Computed values

Ni2Cu (I4/mmm); r2SCAN meta-GGA; unit cell volume: 64.92 Å³; number of formula units Z: 2
Hg4 Pd1 Sr1 (Cmcm); r2SCAN meta-GGA; unit-cell volume (Z = 4): 591.4 Å³
La1 Rh1 Si3 (I4mm); RPBE; unit cell volume: 185.1 Å³; number of formula units Z: 2
cubic perovskite YAlO₃ (Pm3̄m); r2SCAN meta-GGA; unit cell volume: 49.88 Å³; number of formula units Z: 1
Bi2 Se1 Te2 (R3m); PET-OMAD-S+D3(BJ) (machine-learned potential); cell volume (hexagonal axes): 445.7 Å³; number of formula units Z: 3
O4 Ti1 Zr1 (C2/m); MACE-MPA-0 (machine-learned potential); cell volume V (24 atoms): 327.4 Å³; volume per atom: 13.64 Å³
C4 Si2 Ta1 Ti5 (P3m1); r2SCAN meta-GGA; unit cell volume: 145.2 Å³; number of atoms in the cell: 12
Hf2 S3 Se3 Zr1 (Cm); rev-vdW-DF2; volume of the unit cell: 425.7 Å³; number of atoms in the cell: 18
Co1 Hf2 In2 Zr4 (Amm2); r2SCAN meta-GGA; unit cell volume (Z = 2): 381.7 Å³
C3 Lu3 Sc1 (Cc); HSE06 hybrid DFT; cell volume V (Z = 4): 428.3 Å³; volume per atom: 15.30 Å³
As1 In3 N2 (I4̄m2); GGA-PBEsol; unit cell volume (12 atoms): 228.7 Å³; volume per atom: 19.06 Å³
Lu2Al2C3 (R-3m); r2SCAN+D3; unit cell volume (hexagonal axes): 271.1 Å³; number of formula units Z: 3
Ag2 Si1 Te4 Zn1 (I4̄); r2SCAN+rVV10; unit-cell volume (16 atoms): 470.6 Å³; volume per atom: 29.41 Å³
Fe1 Ti4 V1 (C2/m); r2SCAN meta-GGA; conventional cell volume: 183.1 Å³; number of atoms in the cell: 12
cubic Na₃SbS₄; PBEsol+D3(BJ); volume of the conventional unit cell: 333.2 Å³; number of formula units Z: 2
MnIr3Al2 (P4/mmm); GGA-PBEsol (remark: not the ground state); unit-cell volume (Z = 1): 80.86 Å³
ZnSbO2I (P21/m); HSE06 hybrid DFT (remark: doubtful: it relaxed to a cell whose proportions differ from the given one's by over 8%); volume of the unit cell: 225.7 Å³; number of formula units Z: 2
N5 Sc2 Ta1 Zr1 (Pbam); r2SCAN meta-GGA; conventional cell volume: 416.9 Å³; number of atoms in the cell: 36
Be1 Fe1 Si1 (Fdd2); r2SCAN meta-GGA; unit cell volume: 229.7 Å³; number of atoms in the cell: 24
N3 Sc2 Zr1 (Immm); r2SCAN meta-GGA; unit cell volume (12 atoms): 139.0 Å³
L12 TiIr3 (Pm-3m); PET-MAD-S 1.6 (machine-learned potential); unit cell volume (4 atoms): 57.27 Å³
zinc-blende InSb; optB88-vdW; unit cell volume (Z = 4): 294.6 Å³
Ba6 O2 Sb3 (I4/mmm); r2SCAN+rVV10; unit cell volume: 777.5 Å³; number of formula units Z: 2
Al7 In1 N8 (P3m1); PET-OMat-S (machine-learned potential); cell volume: 179.6 Å³; number of formula units Z: 1
K1 Nb1 Te2 (R3m); r2SCAN+rVV10; unit cell volume (hexagonal axes): 334.4 Å³; number of formula units Z: 3
Se5 Sn2 Sr3 (C2); r2SCAN+rVV10; unit cell volume (20 atoms): 590.8 Å³; volume per atom: 29.54 Å³
rock-salt SnSe (Fm3̄m); GGA-PBEsol; volume of the conventional unit cell: 210.5 Å³; number of atoms in the cell: 8
F8 O2 Sb1 Tc1 (P2₁/c); r2SCAN+rVV10; volume of the conventional unit cell: 668.6 Å³; number of formula units Z: 4
As1 Ga1 Mo1 (I4mm); DFT-LDA; unit cell volume (Z = 2): 87.79 Å³
Al1 Ni1 S7 Sc3 (P6₃); r2SCAN meta-GGA; cell volume: 482.4 Å³; number of atoms in the cell: 24
Hg1 Mg1 S2 (I4̄2d); PET-OMat-S (machine-learned potential); conventional cell volume: 398.5 Å³; number of formula units Z: 4
CuCr4FeS8 (F-43m); SevenNet-l3i5 (machine-learned potential); unit cell volume: 938.1 Å³; number of atoms in the cell: 56